Simulation summary

| compound | space group | functional | result |
|---|---|---|---|
| Ba3Sr2CaO6 | C2/m | r²SCAN | energy above hull 54 meV/atom; cohesive energy 5.26 eV/atom; density 5.40 g/cm³ |
| KLi2PS4 | I-42m | r²SCAN | energy above hull 0.0 meV/atom; cohesive energy 3.53 eV/atom; density 2.06 g/cm³ |
| Rb3PtH5 | P4/mbm | r²SCAN | energy above hull 4 meV/atom; cohesive energy 2.60 eV/atom; density 4.26 g/cm³; formation energy with spin-orbit coupling -0.420 eV/atom |
| K3YI6 | R-3 | r2SCAN+rVV10 | energy above hull 32 meV/atom; cohesive energy 3.23 eV/atom; density 3.49 g/cm³; formation energy with spin-orbit coupling -1.626 eV/atom |
| CsKLiBr3 | Cmcm | r2SCAN+rVV10 | energy above hull 28 meV/atom; cohesive energy 3.19 eV/atom; density 3.31 g/cm³ |
| potassium plutonium bromide (K2PuBr5) | Pnma | r2SCAN+U | energy above hull 0.0 meV/atom; density 4.61 g/cm³ |
| SrCaCu intermetallic | Cmcm | r²SCAN | energy above hull 16 meV/atom; cohesive energy 2.65 eV/atom; density 3.12 g/cm³ |
| SnMgTeO6 | P321 | r²SCAN | energy above hull 0.0 meV/atom; cohesive energy 4.53 eV/atom; density 5.87 g/cm³; formation energy with spin-orbit coupling -1.817 eV/atom |